| formula | symmetry | system | functional | remark | result |
|---|---|---|---|---|---|
| tetragonal Fe$_2$CrAl | P4/mmm | - | DFT (r2SCAN) | - | spectral reflectance R(λ) at 450 nm 56 %; spectral reflectance R(λ) at 550 nm 57 %; spectral reflectance R(λ) at 633 nm 55 %; spectral reflectance R(λ) at 650 nm 56 % |
| monoclinic Zn$_{11}$AlSn | C2/m | - | DFT (r2SCAN) | - | ħω_p (intraband, unscreened) 6.73 eV; lowest principal unscreened plasma frequency 6.27 eV; lowest volume plasmon energy E$_p$ 12.88 eV; Q$_{LSP}$ (−ε′/ε″) at 633 nm 1.7; total solar absorptance of an opaque surface 13 %; visible transmittance T$_{vis}$ at a film thickness of 10 nm 10 % |
| orthorhombic Ta$_6$Mo$_5$Zn | Immm | - | DFT (r2SCAN) | - | V$_{zz}$(Zn) 0.63 ×10²¹ V/m²; asymmetry parameter of the electric field gradient at Zn 0.36; size of the Zn NMR quadrupolar coupling C$_Q$ 1.84 MHz; Zn NQR frequency ν$_{NQR}$ (highest line) 0.540 MHz |
| trigonal In$_2$NP | P3m1 | under an applied pressure of 0.5 GPa | DFT (PBEsol) | - | V/N 20.0 Å^3/atom |
| amorphous W76Mo24 | - | - | DFT (r2SCAN) | a learned potential made the glass; some cells are partly ordered; this method failed its lab check | κ$_e$ + κ$_L$ at 100 K 2.45 W/(m K); κ$_e$ + κ$_L$ at 150 K 3.49 W/(m K); κ$_e$ + κ$_L$ at 200 K 4.49 W/(m K); κ$_e$ + κ$_L$ at 250 K 5.49 W/(m K); κ$_e$ + κ$_L$ at 400 K 8.54 W/(m K); κ$_e$ + κ$_L$ at 500 K 10.6 W/(m K) |
| CrFe3 | Pm-3n | - | DFT (r2SCAN) | - | ħω_p (intraband, unscreened) 3.54 eV; lowest volume plasmon energy E$_p$ 11.41 eV; Q$_{LSP}$ (−ε′/ε″) at 633 nm 0.09; total solar absorptance of an opaque surface 41 %; visible transmittance T$_{vis}$ at a film thickness of 10 nm 15 %; avg. Im ε$_{inter}$ for λ from 800 to 2500 nm 31 |
| C8H10K2O10 | P21/c | - | r2SCAN+rVV10 | - | second-order elastic constant C$_{46}$ 5.3 GPa |
| Rb2PaO4 | I4/mmm | - | DFT (r2SCAN) | - | interband ε$_2$ at 0.5 eV 6.1; interband ε$_2$ at 0.75 eV 1.9; interband ε$_2$ at 1 eV 0.38; interband ε$_2$ at 1.25 eV 0.56; interband ε$_2$ at 1.5 eV 0.98; interband ε$_2$ at 2 eV 1.1 |
| Hf3GeO8 | I-42m | - | hybrid DFT (HSE06) | - | V/N 10.8 Å^3/atom |
| monoclinic Zr$_2$NbMo$_5$ | C2/m | - | MACE-MPA-0 (machine-learned potential) | - | bulk modulus B$_0$ 204 GPa |
| germanium | - | substitutional N atom ($\mathrm{N_{Ge}}$) | hybrid DFT (HSE06) | - | net magnetic moment of the defect with charge +1 0 μB; net magnetic moment of the defect with charge 0 1 μB; net magnetic moment of the defect with charge -1 0 μB |
| triclinic Ca$_{12}$V$_7$WO$_{32}$ | P1 | - | PBE0 | - | heat of formation -2.90 eV per atom |
| hexagonal Sb$_2$Si$_3$O$_9$ | P6$_3$/m | - | r2SCAN+rVV10 | - | average on-site harmonic force constant for antimony 320 N/m; average on-site harmonic force constant for silicon 742 N/m; average on-site harmonic force constant for oxygen 332 N/m |
| rhombohedral Ba$_3$Ru$_2$O$_9$ | R-3c | - | DFT (r2SCAN) | - | magnetic moment per atom 0.29 μ_B/atom |
| triclinic KB$_3$S$_5$ | P1 | -2.4% uniaxial deformation along [010] | G0W0+BSE | - | E$_B$ of the lowest-lying direct exciton 0.940 eV; energy of the lowest optically active exciton 3.915 eV; index of refraction n at a wavelength of 589 nm accounting for electron-hole attraction 2.114 |
| rhombohedral RbLaO$_2$(10-14) on a SiC(110) [F-43m] substrate | - | - | r2SCAN+rVV10 | - | work of separation W$_{sep}$ 1.10 J/m^2; shortest interatomic distance across the interface 1.63 angstrom; interface dipole potential -2.54 eV |